First-principles data

compound & space group & functional & remark & result \\
\hline
CuMn$_{2}$WO$_{6}$ & P1 & r²SCAN+U+rVV10 & the magnetic order is undecided & largest atomic moment 4.08 μB; magnetisation 0.00 T; lead of parallel spins over the best other order -42.9 meV per magnetic atom \\
La3Mn2S6Cl & P21 & DFT-r2SCAN & - & largest atomic moment 4.25 μB; magnetisation 0.00 T; lead of parallel spins over the best other order -40 meV per magnetic atom \\
HfRuTaO$_{7}$ & P2$_{1}$/c & r²SCAN+rVV10 & - & largest atomic moment 1.28 μB; magnetisation 0.00 T; lead of parallel spins over the best other order -113 meV per magnetic atom \\
Ti$_{6}$Fe$_{7}$Al$_{16}$ & Fm$\bar{3}$m & DFT-r2SCAN & - & largest atomic moment 2.12 μB; magnetisation 0.09 T; size of the spin polarisation at Fermi level 4 %; lead of parallel spins over the best other order -84 meV per magnetic atom \\